Formula, Symmetry, Method, Result
CuPtIrHf, Pmmm, r2SCAN, states at the Fermi level per eV per atom of its element (Hf 5d) 0.17; states at the Fermi level per eV per atom of its element (Ir 5d) 0.11; states at the Fermi level per eV per atom of its element (Pt 5d) 0.082; states at the Fermi level per eV per atom of its element (Cu 3d) 0.083
Pd2As, Cmc2_1, r2SCAN, states at the Fermi level per eV per atom of its element (Pd 4d) 0.20; states at the Fermi level per eV per atom of its element (As 4s) 0.055; states at the Fermi level per eV per atom of its element (As 4p) 0.32
Au2Y5, C2/c, r2SCAN, states at the Fermi level per eV per atom of its element (Y 4d) 0.88; states at the Fermi level per eV per atom of its element (Au 5d) 0.056
Ta4RuCo2Se12, C2/m, r2SCAN+rVV10, states at the Fermi level per eV per atom of its element (Co 3d) 0.16; states at the Fermi level per eV per atom of its element (Ru 4d) 1.67; states at the Fermi level per eV per atom of its element (Ta 5d) 0.26; states at the Fermi level per eV per atom of its element (Se 4p) 0.084